Compound	Symmetry	Case	Method	Result
NiPtW6	P4/mmm	-	MACE-MPA-0 (machine-learned potential)	volume 15 A^3/atom
Ge7Si9	Pm	-	HSE06 + SOC	Seebeck coefficient at zero doping and 600 K with 1/τ(E) ∝ DOS(E) 199 uV/K; Seebeck coefficient at zero doping and 900 K with 1/τ(E) ∝ DOS(E) 137 uV/K
AuCs3Ge4	Pmmn	(001)-oriented surface, 12.2-Å-thick slab	HSE	surface energy per unit area 0.4 J/m²
Hf2Se	P6_3/mmc	-	HSE	theoretical energy band gap 0.0 eV